Sr₂AgOsO₆ (strontium silver osmium oxide) (P1̄) | r²SCAN | hull distance: 25 meV per atom | E_coh per atom: 5.02 eV atom⁻¹ | density of states at the Fermi energy: 0.33 per eV per atom | unrenormalised electronic heat capacity coefficient: 7.9 mJ/(mol K²) | crystallographic density D_x: 6.87 g/cm^3 | ΔH_f (incl. SOC): -1.860 eV atom⁻¹
La₃TiSb₅ (lanthanum titanium antimonide) (P6₃/mcm) | PBEsol+DMFT | electronic specific heat coefficient C_el/T: 7.740 mJ/(mol K²)
TiHf₂B₆ (titanium hafnium boride) (P6/mmm) | GGA-PBEsol | lowest optical-branch frequency at the BZ center (negative for an imaginary mode): 195.1 1/cm | mean linear expansion coefficient α at 300 K: 4.774 10⁻⁶/K | heat-capacity-weighted average of the mode Grüneisen parameters at 300 K: 1.352 | heat capacity at 300 K under constant pressure: 141.57 J/(mol K) | 298.15 K entropy: 111.24 J/(mol K)
TiCoNi₂Al₂ intermetallic (Cmmm), (010)-oriented surface, film thickness 18.6 Å | PBEsol+DMFT | electronic specific heat coefficient C_el/T: 6.804 mJ/(mol K²)
H₂V₂O₅ (C2/m), -1.2% isotropic strain within the (001) plane | PBEsol+DMFT | electronic specific heat coefficient C_el/T: 45.459 mJ/(mol K²)
Hf₅ZnSb₃ (hafnium zinc antimonide) (P6₃/mcm) | a learned potential, harmonic, on a structure that the potential relaxed and DFT didn't | MLIP ratio of the top to the bottom of the first phonon gap (1 if gapless): 1 | zero-point vibrational energy (ZPVE) from a machine-learning interatomic potential: 25.0 meV per atom | S_vib (298 K, MLIP): 342.0 J/(mol K)
NdZn (Pm-3m) | r²SCAN | hull distance: 0.0 meV per atom | density of states at the Fermi energy: 1.05 per eV per atom | unrenormalised electronic heat capacity coefficient: 4.96 mJ/(mol K²) | crystallographic density D_x: 7.05 g/cm^3
Cs₈Ta₆O₁₉ (cesium tantalum oxide) (I4/m) | r²SCAN | S_vib(50 K): 185 J/(mol K) | S_vib(100 K): 393 J/(mol K) | S_vib(200 K): 716 J/(mol K) | S_vib(298 K): 964 J/(mol K) | S_vib(600 K): 1468 J/(mol K) | S_vib(1000 K): 1874 J/(mol K)
TiSn7O16 (Immm) | r²SCAN | V(300 K): 11.98 A^3/atom | density ρ at T = 300 K: 6.56 g/cm^3 | static-lattice bulk modulus: 207 GPa | incompressibility at 0 K: 201 GPa | incompressibility at 300 K: 200 GPa | heat capacity at constant pressure (T = 300 K): 446 J/(mol K)
Ca2Rh4Ga3Sn (P-4m2) | r²SCAN | hull distance: 40 meV per atom | E_coh per atom: 4.49 eV atom⁻¹ | density of states at the Fermi energy: 0.46 per eV per atom | unrenormalised electronic heat capacity coefficient: 11.0 mJ/(mol K²) | crystallographic density D_x: 7.21 g/cm^3 | ΔH_f (incl. SOC): -0.716 eV atom⁻¹
KPt₂Se₃ (potassium platinum selenide) (P3̄m1) | r2SCAN, harmonic, at constant volume | harmonic heat capacity at 298 K by r2SCAN: 142.8 J/(mol K)
BaSr₃Te₂Se₂ (R3̄m) | a learned potential, harmonic, on a structure that the potential relaxed and DFT didn't | MLIP ratio of the top to the bottom of the first phonon gap (1 if gapless): 1 | zero-point vibrational energy (ZPVE) from a machine-learning interatomic potential: 19.2 meV per atom | S_vib (298 K, MLIP): 352.8 J/(mol K)
NiPt₂O₂(AsO₄) (C2/c) | r2SCAN+U | hull distance: 143 meV per atom | density of states at the Fermi energy: 0.11 per eV per atom | unrenormalised electronic heat capacity coefficient: 2.7 mJ/(mol K²) | crystallographic density D_x: 9.01 g/cm^3 | ΔH_f (incl. SOC): -0.934 eV atom⁻¹
AuGaSe₂ (gold gallium selenide) (Cc) | r2SCAN+rVV10 | S_vib(50 K): 32.0 J/(mol K) | S_vib(100 K): 70.8 J/(mol K) | S_vib(200 K): 126.8 J/(mol K) | S_vib(298 K): 163.6 J/(mol K) | S_vib(600 K): 231.6 J/(mol K) | S_vib(1000 K): 282.0 J/(mol K)
Nb₃Mo₃N₄ (niobium molybdenum nitride) (P4mm) | PBEsol+DMFT | electronic specific heat coefficient C_el/T: 11.01 mJ/(mol K²)
Cu₂ZrIn intermetallic (P6₃/mmc) | r²SCAN | hull distance: 0.0 meV per atom | E_coh per atom: 4.25 eV atom⁻¹ | density of states at the Fermi energy: 0.35 per eV per atom | unrenormalised electronic heat capacity coefficient: 3.32 mJ/(mol K²) | crystallographic density D_x: 8.29 g/cm^3
Zr₂ZnAl intermetallic (I4/mmm) | r²SCAN | hull distance: 68 meV per atom | E_coh per atom: 4.49 eV atom⁻¹ | density of states at the Fermi energy: 0.76 per eV per atom | unrenormalised electronic heat capacity coefficient: 7.12 mJ/(mol K²) | crystallographic density D_x: 6.07 g/cm^3
a-Zr₂₃.₁Hf₁₄.₂O₃₈.₉N₂₃.₈ | r2SCAN+rVV10 (remark: a learned potential made the glass) | vibrational entropy S_vib at 300 K: 2.37 k_B per atom | zero-point energy: 67.7 meV per atom
rock-salt HfN (Fm-3m) | PET-OMAD-S (machine-learned potential) | mean linear expansion coefficient α at 300 K: 5.418 10⁻⁶/K | heat-capacity-weighted average of the mode Grüneisen parameters at 300 K: 1.501 | heat capacity at 300 K under constant pressure: 39.38 J/(mol K) | 298.15 K entropy: 44.48 J/(mol K); vs observed: linear thermal expansion coefficient = 6.9 10⁻⁶/K (293 to 1373 K, porosity 3.1%), heat capacity = 40.4 J/(mol K), standard entropy = 45.2 J/(mol K) (cubic, 298 K)
Co₂PtAl₃ intermetallic (P4/mmm) | PBEsol+DMFT | electronic specific heat coefficient C_el/T: 5.424 mJ/(mol K²)
CsPrHgSe₃ (cesium praseodymium mercury selenide) (Cmcm) | r2SCAN+rVV10 | heat capacity at constant volume (50 K): 81.0 J/(mol K) | heat capacity at constant volume (100 K): 122.4 J/(mol K) | heat capacity at constant volume (200 K): 141.6 J/(mol K) | heat capacity at constant volume (298 K): 145.8 J/(mol K) | heat capacity at constant volume (600 K): 148.8 J/(mol K) | heat capacity at constant volume (1000 K): 149.4 J/(mol K)
Gd₂Ag intermetallic (I4/mmm) | r²SCAN | hull distance: 0.0 meV per atom | E_coh per atom: 3.84 eV atom⁻¹ | density of states at the Fermi energy: 0.69 per eV per atom | unrenormalised electronic heat capacity coefficient: 4.86 mJ/(mol K²) | crystallographic density D_x: 8.56 g/cm^3
Ni₃Pd₅ intermetallic (P4/mmm) | r2SCAN+DMFT at 600 K with a fixed double counting | smaller of the magnetic-ion shares of the valence and conduction band edge states in DMFT, taken as 0 when no gap exists or a wide band sets it: 0.00 % | electronic heat capacity coefficient by DMFT: 88.8 mJ/(mol K²)
LaCu₂Al₄Si (lanthanum copper aluminum silicide) (Pmm2) | r²SCAN | hull distance: 113 meV per atom | E_coh per atom: 4.21 eV atom⁻¹ | density of states at the Fermi energy: 0.21 per eV per atom | unrenormalised electronic heat capacity coefficient: 3.92 mJ/(mol K²) | crystallographic density D_x: 4.71 g/cm^3
FeAgGa intermetallic (P4/nmm) | r²SCAN | hull distance: 38 meV per atom | E_coh per atom: 3.50 eV atom⁻¹ | density of states at the Fermi energy: 0.28 per eV per atom | unrenormalised electronic heat capacity coefficient: 1.98 mJ/(mol K²) | crystallographic density D_x: 8.91 g/cm^3
Sc₁₀B₂Cl₁₅ (P1̄) | r²SCAN | hull distance: 0.0 meV per atom | E_coh per atom: 4.72 eV atom⁻¹ | density of states at the Fermi energy: 0.35 per eV per atom | unrenormalised electronic heat capacity coefficient: 22.1 mJ/(mol K²) | crystallographic density D_x: 2.89 g/cm^3
Mg₂Zr₂Zn₁₅ intermetallic (R3̄m) | r²SCAN | hull distance: 48 meV per atom | E_coh per atom: 2.11 eV atom⁻¹ | density of states at the Fermi energy: 0.22 per eV per atom | unrenormalised electronic heat capacity coefficient: 10.1 mJ/(mol K²) | crystallographic density D_x: 6.95 g/cm^3
Sc₅Al₂Sn intermetallic (I4/mcm) | r²SCAN | hull distance: 30 meV per atom | E_coh per atom: 4.31 eV atom⁻¹ | density of states at the Fermi energy: 0.62 per eV per atom | unrenormalised electronic heat capacity coefficient: 11.60 mJ/(mol K²) | crystallographic density D_x: 3.75 g/cm^3 | ΔH_f (incl. SOC): -0.489 eV atom⁻¹
Ca3RuCu2 (Cmcm) | PET-MAD, harmonic, on a structure that the potential relaxed and DFT didn't | MLIP ratio of the top to the bottom of the first phonon gap (1 if gapless): 1.03 | zero-point vibrational energy (ZPVE) from a machine-learning interatomic potential: 26.6 meV per atom | S_vib (298 K, MLIP): 219.6 J/(mol K)
MgPd14In (P4/mmm) | r²SCAN | hull distance: 11 meV per atom | E_coh per atom: 4.09 eV atom⁻¹ | density of states at the Fermi energy: 1.15 per eV per atom | unrenormalised electronic heat capacity coefficient: 43.4 mJ/(mol K²) | crystallographic density D_x: 11.1 g/cm^3
Pd₂AgBi₂ intermetallic (Immm) | r²SCAN | hull distance: 117 meV per atom | E_coh per atom: 3.25 eV atom⁻¹ | density of states at the Fermi energy: 0.42 per eV per atom | unrenormalised electronic heat capacity coefficient: 4.90 mJ/(mol K²) | crystallographic density D_x: 11.66 g/cm^3 | ΔH_f (incl. SOC): -0.074 eV atom⁻¹
Pt₅NiSb (platinum nickel antimonide) (P4/mmm) | PBEsol+DMFT | electronic specific heat coefficient C_el/T: 21.210 mJ/(mol K²)